Simulation summary

DFT (PBEsol) gives NiCo2Fe [P-6m2, no. 187] a unit cell volume of 42.33 Å³ and a number of formula units Z of 1.
r²SCAN+rVV10 gives SrHfTe3 [Pnma] a cell volume of 633.2 Å³ and a number of atoms in the cell of 20.
BLYP gives OsLiCsO4 [I-4, no. 82] a unit cell volume (Z = 2) of 326.8 Å³.
DFT (PBEsol) predicts that RuTa2Sc [Immm, no. 71] has a volume of the unit cell (Z = 2) of 135.8 Å³ and a volume per atom of 16.97 Å³.
rVV10 predicts that Zn2Si [Immm, no. 71] (remark: doubtful: it relaxed to a cell whose proportions differ from the given one's by over 8%) has a cell volume (Z = 2) of 97.89 Å³.
DFT (r2SCAN) predicts that TiCdLi2O4 [I-42m, no. 121] has a cell volume (Z = 2) of 190.2 Å³.
r²SCAN+U predicts that Lu4CuFe2O12 [C2] has a unit cell volume of 433.2 Å³, a number of formula units Z of 2 and a volume per atom of 11.40 Å³.
PET-MAD-S 1.6+D3(BJ) (machine-learned potential) predicts that NbNaO3 [R3m, no. 160] has a unit cell volume (hexagonal axes, 15 atoms) of 184.9 Å³.
TM predicts that YMgNO [P4/mmm, no. 123] has a unit-cell volume (Z = 1) of 50.64 Å³.
DFT (r2SCAN) gives Sc4SbS3 [P6_3/mmc, no. 194] a conventional cell volume (16 atoms) of 310.1 Å³.
DFT (r2SCAN) predicts that Al10GaInN10As2 [P1, no. 1] has a unit cell volume of 299.4 Å³ and a number of formula units Z of 1.
MACE-MPA-0 (machine-learned potential) predicts that Nb4CN3 [P2/m, no. 10] has a conventional cell volume of 87.35 Å³ and a number of formula units Z of 1.